Computed values

Formula; Space group; Case; Theory; Result
Ba₂Au; R3̄m, rhombohedral; on the lattice of Ba2Pt; DFT (r2SCAN); "density of states N(E) averaged over approximately EF ± 0.2 eV 0.971 states/eV per atom; mean Fermi speed 3.646 10⁵ m/s; Drude plasma energy ħω_p averaged over directions 3.043 eV; intraband plasma frequency ωp (E ∥ ab) 2.739 eV; intraband plasma energy for polarisation parallel to the c axis 3.574 eV; directionally averaged resistivity–mean free path product 21.99 10⁻¹⁶ Ω m²"
barium digermanate; Pbam, orthorhombic; -; hybrid DFT (HSE06); V/N 12.6 Å³/atom
full-Heusler Ru₂NbGa; -; -; DFT (r2SCAN); "mean atoms-in-molecules (AIM) basin volume for Ru 17.1 Å³; mean atoms-in-molecules (AIM) basin volume for Nb 12.2 Å³; mean atoms-in-molecules (AIM) basin volume for Ga 11.9 Å³"
Sc₂BiSe; P6̄m2, hexagonal; -; r2SCAN+rVV10; "width of the energy window where the principal components of Re ε differ in sign 0.00 eV; chroma √(a*² + b*²) 3; CIELAB lightness 65; redness (a*) 3; yellowness (b*) 0.0; lowest plasma energy ħω_p over all polarisations 3.00 eV"